DFT results

Compound; Space group; Functional; Result
hexagonal zinc monoselenide; -; DFT (PBEsol); unit cell volume (4 atoms) 89.27 Å³
InSc3O6; Pm; DFT (r2SCAN); "unit cell volume 126.2 Å³; number of atoms in the cell 10"
MgZn3O4; Amm2; DFT (PBEsol); "unit cell volume 198.3 Å³; number of formula units Z 2"
YRu4Si6; I-42m; DFT (r2SCAN); "unit cell volume 353.6 Å³; number of formula units Z 2"
NbRh7; Fm-3m; DFT (r2SCAN); unit cell volume (32 atoms) 451.1 Å³
tetragonal Ba2HfNb4O9; P4/mmm; DFT (r2SCAN); "unit cell volume 217.4 Å³; number of atoms in the cell 16"
trigonal ZrSSe; P3m1; MACE-MPA-0+D3(BJ) (machine-learned potential); unit cell volume (3 atoms) 70.07 Å³
monoclinic AgPbBi; C2/m; r2SCAN+SOC; unit cell volume (Z = 4) 347.7 Å³